* Sc2Co2Si [Immm], (100) surface, 3.8 Å film: HISS DOS within ~0.2 eV of EF 0.580 states/eV per atom
* Ag1 In1 Pd2 Sc4 [R-3m, #166]: rMS-RPBEl DOS within ~0.2 eV of EF 0.627 states/eV per atom
* ordered SnSe1.5Te0.5 [Pm, #6], 2D slab, thickness of 2 layers: rev-vdW-DF2 DOS within ~0.2 eV of EF 0.142 states/eV per atom
* CaTiPd2 [P4/mmm], on the lattice of CaTiNi2: HSE DOS within ~0.2 eV of EF 0.576 states/eV per atom
* Ti2WAu [Ama2]: BEEF-vdW (remark: doubtful: the average over energy may be far from the value at the Fermi level itself, and can even change the other way) DOS within ~0.2 eV of EF 0.786 states/eV per atom
* Cr4 Ta1 W4 [I4/mmm, #139], +2% (001) biaxial strain: HSE DOS within ~0.2 eV of EF 0.379 states/eV per atom
* C1 N1 V2 W4 [P-3m1, #164]: MS0 DOS within ~0.2 eV of EF 0.767 states/eV per atom
* WC-type NbN [P-6m2]: MN12-SX DOS within ~0.2 eV of EF 0.025 states/eV per atom